Computed values

- Ba2IrSi (space group R3m): r2SCAN+rVV10 energy above the ground-state hull 79 meV atom⁻¹, atomisation energy per atom 4.75 eV/atom, electronic density of states at the Fermi level N(EF) 0.84 per eV per atom, unrenormalized Sommerfeld coefficient γ0 7.92 mJ/(mol K²), density 5.96 g/cm^3, SOC-corrected formation energy -0.527 eV/atom